Computed values

With r2SCAN meta-GGA, we obtain for K2HfSi3O9 in P63/m a mh* (ab plane) of 8.4 m₀ and a mh* along c of 4.0 m₀.
With r²SCAN+rVV10, we obtain for Cs2BaThS4 in P2/m an effective mass of holes in the b direction of 1.0 m₀, an effective mass of holes at 2° to the bc-plane normal of 1.1 m₀ and a hole eff. mass (2° from c) of 1.9 m₀.
Calculations on rhombohedral Zr2VMn3 in R-3m, rhombohedral with r2SCAN meta-GGA yield a compression modulus of 87 GPa.
With r²SCAN-L, we obtain for hexagonal MnCrP2 in P6_3/mmc, hexagonal a DOS within ~0.2 eV of EF of 0.588 states/eV per atom, a spin polarisation of the electronic states near the Fermi level of -6.19 % and a maximum spin magnetic moment on a single atom of 2.120 μB.